Computed values

Cu2WBr6 (R-3) by rVV10 (remark: doubtful) -> volume 26 Å³/atom
Ni2AuCd (P4/mmm) by r2SCAN+SOC -> volume 14 Å³/atom
B2 Ca3 S6 (C2/c) by r²SCAN -> formation energy -1.5 eV/atom
Cu2HfTeSeS (C2/m) by r²SCAN -> rms displacement at 298 K (Cu, a) 0.120 Å, rms displacement at 298 K (Cu, b) 0.118 Å, rms displacement at 298 K (Cu, c) 0.116 Å, rms displacement at 298 K (Hf, a) 0.086 Å, rms displacement at 298 K (Hf, b) 0.088 Å, rms displacement at 298 K (Hf, c) 0.092 Å